Calculated properties

CaYbCu2Sb2 (#164); r²SCAN; energy above hull: 0.0 meV/atom; cohesive energy: 3.62 eV/atom; states at Fermi level: 0.22 per eV per atom; unenhanced Sommerfeld coefficient: 3.06 mJ/(mol K²); density: 7.06 g/cm³; formation energy with spin-orbit coupling: -0.778 eV/atom
palladium (Pd) (#166); PET-OMAD-S (machine-learned potential); lowest optical phonon at the zone centre (negative if imaginary): 63.68 cm⁻¹; mean linear thermal expansion coefficient at 300 K: 11.25 10⁻⁶/K; mean Grüneisen parameter at 300 K: 2.446; heat capacity at constant pressure at 300 K: 24.47 J/(mol K); entropy at 298.15 K: 36.09 J/(mol K); vs expt.: Pd (Fm-3m): linear thermal expansion coefficient 11.9 10⁻⁶/K (273 to 373 K), Grüneisen parameter 2.18 (at normal volume (V/V0 = 1)), heat capacity 25.5 J/(mol K) (300 K), standard entropy 37.57 J/(mol K) (298.15 K)
Ti3GaB (#221); PBEsol+DMFT; electronic heat capacity coefficient γ: 9.025 mJ/(mol K²)
PbFeP2O7 (#14); r2SCAN+U; vibrational entropy (50 K): 24 J/(mol K); vibrational entropy (100 K): 69 J/(mol K); vibrational entropy (200 K): 151 J/(mol K); vibrational entropy (298 K): 218 J/(mol K); vibrational entropy (600 K): 367 J/(mol K); vibrational entropy (1000 K): 496 J/(mol K)
MgCd2O3 (#36); r²SCAN; isochoric heat capacity (50 K): 30.6 J/(mol K); isochoric heat capacity (100 K): 57.0 J/(mol K); isochoric heat capacity (200 K): 99.0 J/(mol K); isochoric heat capacity (298 K): 121.2 J/(mol K); isochoric heat capacity (600 K): 141.6 J/(mol K); isochoric heat capacity (1000 K): 146.4 J/(mol K)
Ti2Ga (#71); PBEsol+DMFT; electronic heat capacity coefficient γ: 5.094 mJ/(mol K²)
Ti3VCN3 (R3m); PBEsol+DMFT; electronic heat capacity coefficient γ: 9.696 mJ/(mol K²)
Hf6Ni7Ga16 (#225); r²SCAN; energy above hull: 42 meV/atom; cohesive energy: 4.49 eV/atom; states at Fermi level: 0.30 per eV per atom; unenhanced Sommerfeld coefficient: 20.6 mJ/(mol K²); density: 10.12 g/cm³; formation energy with spin-orbit coupling: -0.486 eV/atom
Ca2BiH (P4/nmm); r²SCAN; vibrational entropy (50 K): 17.2 J/(mol K); vibrational entropy (100 K): 48.0 J/(mol K); vibrational entropy (200 K): 92.4 J/(mol K); vibrational entropy (298 K): 122.8 J/(mol K); vibrational entropy (600 K): 183.6 J/(mol K); vibrational entropy (1000 K): 232.4 J/(mol K)
Sc2MgZrN (#123); r²SCAN; energy above hull: 28 meV/atom; cohesive energy: 4.93 eV/atom; states at Fermi level: 0.41 per eV per atom; unenhanced Sommerfeld coefficient: 4.85 mJ/(mol K²); density: 3.99 g/cm³
RuRhCoAl (#156), (11-20) face, d_slab = 4.1 Å; PBEsol+DMFT; electronic heat capacity coefficient γ: 67.52 mJ/(mol K²)
InSb2Te4 (#63); r2SCAN+rVV10; energy above hull: 103 meV/atom; cohesive energy: 2.73 eV/atom; states at Fermi level: 0.38 per eV per atom; unenhanced Sommerfeld coefficient: 6.30 mJ/(mol K²); density: 6.44 g/cm³; formation energy with spin-orbit coupling: -0.119 eV/atom
LaCo2B2 (#139), external pressure of 3 GPa; PBEsol+DMFT; electronic heat capacity coefficient γ: 5.720 mJ/(mol K²)
CaLaFe4Si4 (#123), using the CaLaFe4Ge4 cell parameters; PBEsol+DMFT; electronic heat capacity coefficient γ: 34.88 mJ/(mol K²)
Ta4Ru3 (P6/mmm); PBEsol+DMFT; electronic heat capacity coefficient γ: 30.051 mJ/(mol K²)
rubidium fluorosulfite (RbSO2F) (#11); r²SCAN; vibrational entropy (50 K): 29.0 J/(mol K); vibrational entropy (100 K): 68.5 J/(mol K); vibrational entropy (200 K): 122.5 J/(mol K); vibrational entropy (298 K): 160.0 J/(mol K); vibrational entropy (600 K): 234.5 J/(mol K); vibrational entropy (1000 K): 294.0 J/(mol K)
Nb4MnSi3 (#140); r²SCAN; energy above hull: 23 meV/atom; cohesive energy: 6.03 eV/atom; states at Fermi level: 0.31 per eV per atom; unenhanced Sommerfeld coefficient: 5.84 mJ/(mol K²); density: 6.94 g/cm³
La4SnAs2Te (#10); r2SCAN+rVV10; energy above hull: 38 meV/atom; cohesive energy: 5.25 eV/atom; states at Fermi level: 0.23 per eV per atom; unenhanced Sommerfeld coefficient: 4.32 mJ/(mol K²); density: 6.19 g/cm³; formation energy with spin-orbit coupling: -1.623 eV/atom
MnTiO3 (R3c); r2SCAN+U; vibrational entropy (50 K): 3.5 J/(mol K); vibrational entropy (100 K): 18.0 J/(mol K); vibrational entropy (200 K): 56.5 J/(mol K); vibrational entropy (298 K): 91.5 J/(mol K); vibrational entropy (600 K): 167.0 J/(mol K); vibrational entropy (1000 K): 228.0 J/(mol K); vs expt.: MnTiO3 (trigonal, R-3): standard entropy 105 J/(mol K) (298 K)
CuSc2B4O10 (#14); r²SCAN; vibrational entropy (50 K): 5 J/(mol K); vibrational entropy (100 K): 31 J/(mol K); vibrational entropy (200 K): 107 J/(mol K); vibrational entropy (298 K): 189 J/(mol K); vibrational entropy (600 K): 401 J/(mol K); vibrational entropy (1000 K): 593 J/(mol K)
SrSi2O5 (#64); r²SCAN; volume at 300 K: 10.39 Å³/atom; density at 300 K: 4.47 g/cm³; static bulk modulus: 128 GPa; bulk modulus at 0 K: 121 GPa; bulk modulus at 300 K: 116 GPa; heat capacity at constant pressure at 300 K: 131.2 J/(mol K)
La8CoGa3 (P63mc); r²SCAN; energy above hull: 0.0 meV/atom; cohesive energy: 4.12 eV/atom; states at Fermi level: 0.39 per eV per atom; unenhanced Sommerfeld coefficient: 11.2 mJ/(mol K²); density: 6.61 g/cm³
AuRhTe2 (#166); PBEsol+DMFT; electronic heat capacity coefficient γ: 1.492 mJ/(mol K²)
B2 TiIr; PBEsol+DMFT; electronic heat capacity coefficient γ: 9.406 mJ/(mol K²)